PBEsol gives Co5Rh3 (Pmm2, #25) a cell volume V (8 atoms) of 93.71 Å³.

optB88-vdW gives Cd3F2Br2Cl2 (Fmmm) a cell volume V of 1053 Å³ and a number of formula units Z of 4.

r²SCAN+rVV10 predicts that Sc2VTe5 (C2/m) has a cell volume V of 2293 Å³, a number of formula units Z of 10 and a volume per atom of 28.66 Å³.

HSE06 gives Al7MgBa2 (P-4m2, #115) a cell volume V of 242.0 Å³ and a number of atoms in the cell of 10.

r2SCAN predicts that AlScN2 (C2/m, #12) has a cell volume V of 159.3 Å³ and a number of formula units Z of 4.

PBEsol gives AlMoNb4 (P4/mmm, #123) a cell volume V (Z = 1) of 100.6 Å³.

r2SCAN gives W2TaGe (P4/nmm, #129) a cell volume V (8 atoms) of 129.3 Å³.

PBE gives CsCl-type caesium hydride a cell volume V (2 atoms) of 57.07 Å³.

r²SCAN+rVV10 predicts that PuPa2Tl3Te6 (C2/m, #12) has a cell volume V (24 atoms) of 829.0 Å³ and a volume per atom of 34.54 Å³.

SevenNet-l3i5 (machine-learned potential) predicts that PbZnCe (P6_3/mmc, #194) has a cell volume V (6 atoms) of 152.4 Å³ and a volume per atom of 25.39 Å³.

SCAN+rVV10 predicts that CdMgSe2 (Pmn2_1, #31) has a cell volume V of 200.3 Å³ and a number of formula units Z of 2.

SG4 predicts that NbCu2As2 (P-3m1, #164) has a cell volume V (5 atoms) of 79.33 Å³.